First-principles data

When the NiAs–GaAs(110) interface is calculated with r2SCAN meta-GGA, the interfacial energy σ is 0.945 J/m2.
When IrIn3Sn [C2/m] is calculated with r2SCAN meta-GGA, the 5d-projected local density of states at the Fermi level per eV per iridium atom is 0.48, the 5s-projected local density of states at the Fermi level per eV per indium atom is 0.096, the 5p-projected local density of states at the Fermi level per eV per indium atom is 0.38, the 5s-projected local density of states at the Fermi level per eV per tin atom is 0.071 and the 5p-projected local density of states at the Fermi level per eV per tin atom is 0.42.
Measurements on unstrained ZnS (sphalerite, F-43m) find a band gap of 3.6 eV (at Γ). When ZnS [P3m1] (+1% equibiaxial strain in (10-10)) is calculated with HSE06 hybrid DFT, the calculated direct band gap is 3.185 eV, the energy difference ΔE with respect to the unstrained lattice is 1.671 meV/atom and the average in-plane stress (tensile positive) is 1.332 GPa.
When SrEr2S4 [Pnma] (evaluated at temperature T = 300 K) is calculated with r2SCAN meta-GGA, the grain-interior phonon thermal conductivity parallel to a at 100 nm grain size is 1.1 W/(m K), the κL ∥ b (within one 100 nm grain) is 2.9 W/(m K) and the grain-interior phonon thermal conductivity parallel to c at 100 nm grain size is 1.4 W/(m K).
When PSeCl [P21/m] (on the lattice of AsSeCl) is calculated with vdW-DF2, the optical transition energy (median) is 3.232 eV.
When RbNaAg2Br4 [I222] is calculated with r²SCAN+rVV10, the hole effective mass along [010] is 0.48 mₑ, the hole effective mass along the a axis is 0.61 mₑ and the c-axis hole effective mass is 1.4 mₑ.
When ScTi5Ru6 [Immm] is calculated with r2SCAN meta-GGA, the number of 3d electrons per scandium atom in filled states is 1.9, the normalized first moment of the occupied Sc 3d projected density of states about EF is -2.42 eV, the number of 3d electrons per titanium atom in filled states is 2.7, the normalized first moment of the occupied Ti 3d projected density of states about EF is -2.47 eV, the number of 4d electrons per ruthenium atom in filled states is 7.4 and the normalized first moment of the occupied Ru 4d projected density of states about EF is -2.67 eV.
When SrZn3 [Pnma] is calculated with r2SCAN meta-GGA, the hyperbolic bandwidth is 0.00 eV and the average interband ε₂ between 800 and 2500 nm is 50.
We ran DFT-LDA on the (0001) surface plane of In2Te [P-3m1] (film 5.5 angstroms in thickness) and found that its E_vac − E_CBM is 4.1 eV.
When TlAgZrSeS2 [P2_1/m] is calculated with r2SCAN meta-GGA, the hole effective mass along [010] is 0.36 mₑ, the hole effective mass at 2° from [101] is 1.4 mₑ and the hole effective mass at 6° from [10−1] is 31 mₑ.
When SiO2 (phase not stated) is measured, the band gap is 9.0 eV (indirect). When SiO2 [C2] is calculated with r2SCAN meta-GGA, the calculated band gap is 6.4 eV.
We ran r2SCAN meta-GGA on Pd6AgAu [P4/mmm] and found that its average interband ε₂ between 800 and 2500 nm is 33.
When ScPt5Ga2 [I4/mmm] is calculated with r2SCAN meta-GGA, the heat of formation is -0.9 eV atom⁻¹.
We ran r2SCAN meta-GGA on ε-VO(PO4) [Cc] and found that its ∂Eg/∂p is 15.5 meV/GPa, its calculated V(dE_g/dV) is -0.65 eV, its calculated volume deformation potential of the minimum direct band gap is -1.18 eV and its hydrostatic bulk modulus is 41.8 GPa.
When Ti3PtC [R-3c] is calculated with r2SCAN meta-GGA, the average volume per atom is 14 A^3/atom.
When EuC2O2N2 [R3c] is calculated with r²SCAN+U, the ⟨μ_spin(Eu)⟩ including induced moments is 6.99 Bohr magnetons.
We ran r2SCAN meta-GGA on tetragonal LiBO2 and found that its Li RMS displacement per axis at 0 K is 0.079 angstrom, its B RMS displacement per axis at 0 K is 0.048 angstrom and its O RMS displacement per axis at 0 K is 0.048 angstrom.
We ran r²SCAN + spin-orbit coupling on AuSiAs [R3m] and found that its spin splitting ΔEVB is 0.00 meV and its conduction band spin-splitting energy is 120 meV.
When Cs2Co(SO4)2·6H2O Tutton's salt is calculated with r²SCAN+U, the onset of opposite-spin states below the top of the valence band is 0.35 eV and the fully spin-polarised energy range at the bottom of the conduction band is 1.04 eV.
We ran r²SCAN+rVV10 on amorphous Ge26Se56Te18 (remark: a learned potential made the glass) and found that its harmonic specific heat at 500 K is 0.284 J/(g K) and its harmonic specific heat at 600 K is 0.286 J/(g K).
When hole transport in Sr2BN2F [Pnma] is calculated with HSE06 + spin-orbit coupling, the maximum power factor per unit relaxation time (PF/τ) at 300 K is 5.0 ×10¹⁰ W/(m K² s), the maximum power factor per unit relaxation time (PF/τ) at 600 K is 11 ×10¹⁰ W/(m K² s) and the maximum power factor per unit relaxation time (PF/τ) at 900 K is 15 ×10¹⁰ W/(m K² s).
We ran r2SCAN meta-GGA on LaNi2Cu [R-3m] and found that its color coordinate L* is 80, its a* (CIELAB colour) is -1, its CIE b* is 6 and its CIELAB chroma C* is 6.
When C12H15FN2O4 [C2] is calculated with HSE06 hybrid DFT, the calculated band gap is 4.4 eV.
When La2AuCu [P4/mmm] is calculated with DFT (PBEsol), the wavenumber of the lowest-lying optical phonon at the Brillouin zone centre (negative if imaginary) is 63.53 cm^-1.